Computed values

[r²SCAN] Sr2Cu4InGa3 (P-4m2): zz component of the Sr electric-field-gradient tensor in its principal axis system = 1.06 ×10²¹ V/m², quadrupole asymmetry parameter for strontium = 0.29, Sr quadrupolar coupling constant C_Q (absolute value) = 7.82 MHz, highest NQR transition frequency for Sr = 1.29 MHz, zz component of the In electric-field-gradient tensor in its principal axis system = -8.04 ×10²¹ V/m², quadrupole asymmetry parameter for indium = 0.00